We ran r2SCAN on Ti5Ir4Cu in P4/mmm and found that its states at the Fermi level per eV per atom of its element (Ti 3d) is 1.07, its states at the Fermi level per eV per atom of its element (Ir 5d) is 0.82 and its states at the Fermi level per eV per atom of its element (Cu 3d) is 0.16.
When N on S's site in NbS3-I in P-1 (site 2i at 0.04 0.13 0.84) is calculated with r²SCAN+rVV10 with HSE06 band edges, the zero phonon line (hole capture at charge -1) is 0.92 eV, the relaxation energy (hole capture at charge -1) is 0.29 eV, the mean phonon energy (hole capture at charge -1) is 35 meV, the lower bound on the Huang Rhys factor (hole capture at charge -1) is 8.3, the classical barrier to nonradiative capture (hole capture at charge -1) is 0.35 eV and the emission peak if radiative (hole capture at charge -1) is 0.63 eV.
When HfPd6Cu5 in Cmmm is calculated with r2SCAN, the interband ε2 (0.5 eV) is 55, the interband ε2 (0.75 eV) is 34, the interband ε2 (1 eV) is 24, the interband ε2 (1.25 eV) is 28, the interband ε2 (1.5 eV) is 26 and the interband ε2 (2 eV) is 24.
When Mn2TiSe4 in Cm is calculated with r2SCAN, the plasma frequency is 0.60 eV, the rms Fermi velocity is 1.92 ×10⁵ m/s, the resistivity times mean free path is 296 ×10⁻¹⁶ Ω m², the lowest plasma frequency is 0.40 eV, the highest plasma frequency is 0.87 eV and the resistivity times mean free path along best axis is 159 ×10⁻¹⁶ Ω m².
When CaAuAs in P63/mmc is calculated with r2SCAN, the shear modulus is 31.7 GPa, the Young's modulus is 82.6 GPa, the Poisson ratio is 0.30, the density is 7.72 g/cm³, the hydrostatic bulk modulus is 62.4 GPa and the universal anisotropy index is 0.76.
We ran r²SCAN+rVV10 on the Im-3m K(110)/C2/c Bi2Se3O10(100) interface (remark: this method failed a lab check: work of separation) and found that its work of separation is 1.97 J/m².
When MnTiO3 in R3c is calculated with r²SCAN+U, an upper bound, the depth of the polar well is 40.1 meV per atom and the barrier to reversing the polarisation is 40.1 meV per atom.
We ran r2SCAN on Cr3AlB4 in Pmmm and found that its vibrational free energy (50 K) is 88 meV/atom, its vibrational free energy (100 K) is 88 meV/atom, its vibrational free energy (200 K) is 83 meV/atom, its vibrational free energy (298 K) is 73 meV/atom, its vibrational free energy (600 K) is 11 meV/atom and its vibrational free energy (1000 K) is -124 meV/atom.
We ran r2SCAN on TiCuP2 in P4/nmm and found that its plasma frequency is 4.18 eV, its rms Fermi velocity is 5.18 ×10⁵ m/s, its resistivity times mean free path is 15.4 ×10⁻¹⁶ Ω m², its lowest plasma frequency is 2.81 eV, its highest plasma frequency is 4.71 eV and its resistivity times mean free path along best axis is 12.1 ×10⁻¹⁶ Ω m².
When YTe2S in Cmcm is calculated with r²SCAN+rVV10, the electrons per atom (filled shells, Y 4d) is 1.8, the electrons per atom (filled shells, Te 5s) is 1.9, the band centre from the Fermi level (filled shells, Te 5s) is -11.62 eV, the electrons per atom (filled shells, Te 5p) is 4.1, the band centre from the Fermi level (filled shells, Te 5p) is -3.50 eV and the electrons per atom (filled shells, S 3p) is 4.8.
When Y6NiIr5 in Cmmm is calculated with r2SCAN, the states at the Fermi level per eV per atom of its element (Y 4d) is 0.22, the states at the Fermi level per eV per atom of its element (Ni 3d) is 0.47 and the states at the Fermi level per eV per atom of its element (Ir 5d) is 0.35.
When the point defect Ru(i) in Si3N4 glass (mean of the individual site values) is calculated with HSE06 (remark: this method failed its lab check in oxides; a learned potential made the glass), the effective correlation energy U (charge +2) is 1.30 eV and the effective correlation energy U (charge +1) is 0.89 eV.